Computed values

According to DFT-r2SCAN, the (101) surface of CaCo2Si2 (I4/mmm) (ending in half a plane of Ca over Co) has an E<sub>surf</sub> of 2.0 J/m².
According to DFT-r2SCAN, YIrGa3 (Pm-3m) has a spectral position of the reflectivity minimum of 400 nm and a reflectivity at the bottom of the spectral dip of 46 %.
According to r2SCAN with HSE06 band edges, a substitutional N impurity at the Se site in CdCu<sub>2</sub>SiSe<sub>4</sub> (Pmn2<sub>1</sub>, #31) (Wyckoff site 2a, x = 0, y = 0.29, z = 0.16) (remark: further charges may be stable) has a ZPL energy for electron capture by the 0 charge state of 1.18 eV, a relaxation energy for electron capture in charge state 0 of 0.13 eV, a peak emission energy E<sub>em</sub> for electron capture at charge 0 (if radiative) of 1.06 eV and an emission bandwidth at room temperature for electron capture by a center of charge 0 of 0.19 eV.
At the DFT-r2SCAN level, Sc3Rh2Si4 (C2/m) shows a volume-normalized absorption cross section of a small nanosphere in water (400–700 nm) of 15 μm²/μm³ and a volume-normalized absorption cross section of a small nanosphere in water (700–1350 nm) of 5.5 μm²/μm³.
At the SevenNet-l3i5 (machine-learned potential) level, NiFe<sub>2</sub>Mn<sub>3</sub> (I4/mmm, #139) shows a C<sub>44</sub> of 103.2 GPa, a ν<sub>H</sub> of 0.265, a longitudinal wave velocity of the polycrystalline aggregate of 4.828 km/s, an aggregate shear-wave velocity V<sub>S</sub> of 2.730 km/s and a θ<sub>D</sub> from the mean sound velocity of 397.9 K.
At the DFT-r2SCAN level, AlMnCrV (F-43m, #216) shows a spectral position of the reflectivity minimum of 580 nm and a reflectivity at the bottom of the spectral dip of 46 %.
At the DFT-PBEsol level, a neutral H interstitial in BaCuZnAl (R3m) (32-atom cell) shows an average DOS within approximately ±0.4 eV of the Fermi level of 0.502 states/eV per atom.
According to r2SCAN+rVV10, Cu6Te3S (P222) has a formation energy from the elements of 0.0 eV/atom.
At the r2SCAN+U level, MnSn(BO3)2 (R-3) (at 300 K) shows an upper cut-off frequency enclosing 50% of the integrated spectral thermal conductivity κ(ω) of 86 1/cm and an upper cut-off frequency enclosing 90% of the integrated spectral thermal conductivity κ(ω) of 197 1/cm.
According to DFT-r2SCAN, MnCrVTi (110) (P4mm, #99) (slab thickness = 8.2 Å) (remark: doubtful: the cells may be in different spin or electronic states, so their differences needn't come from the stated change) has an electron work function of 4.7 eV.
According to r2SCAN+rVV10, In<sub>3</sub>Y<sub>2</sub>LaTe<sub>6</sub> (C2/m, #12) has a vibrational contribution to the free energy at 50 K of 14 meV atom⁻¹, a vibrational contribution to the free energy at 100 K of 5 meV atom⁻¹, a vibrational contribution to the free energy at 200 K of -28 meV atom⁻¹, a vibrational contribution to the free energy at 298 K of -74 meV atom⁻¹, a vibrational contribution to the free energy at 600 K of -257 meV atom⁻¹ and a vibrational contribution to the free energy at 1000 K of -561 meV atom⁻¹.
According to G₀W₀@r2SCAN, BaRb<sub>4</sub>F<sub>5</sub> (I4/m, #87) has a band narrowing at E<sub>F</sub> from r2SCAN to G0W0 of -3 %, a G0W0 occupied bandwidth (r2SCAN starting point) of 0.78 eV and a G0W0 quasiparticle weight at the Fermi level (r2SCAN starting point) of 0.471.